HSE run on orthorhombic Li₂BaAsP (Fmm2) finished: unit cell volume (Z = 4) = 415.2 Å³, volume per atom = 20.76 Å³
MACE-MPA-0 (machine-learned potential) run on orthorhombic HfTiSi₄ (Amm2) finished: cell volume V = 182.7 Å³, number of formula units Z = 2
PET-OMat-S (machine-learned potential) run on rocksaline MgMoN₂ finished: unit cell volume (Z = 2) = 80.09 Å³
GGA-PBEsol run on orthorhombic CsCu₂Cl₃ (Cmcm) finished: volume of the conventional unit cell (24 atoms) = 596.5 Å³, volume per atom = 24.85 Å³